Computed values

## tetragonal SrMgSi$_{4}$O$_{10}$ (No. 130)
r2SCAN results
remark: no self-trapped carrier was found
electron self-trapping energy: 0.00 eV